Simulation summary

| crystal | space group | theory | remark | total spin moment [μB per formula unit] |
|---|---|---|---|---|
| CsLaO2 | P-3m1 | r2SCAN | - | 0.00 |
| SnMn$_{3}$ | P6$_{3}$/mmc, No. 194 | PBEsol | other calculations of this phase find no net moment | 5.20 |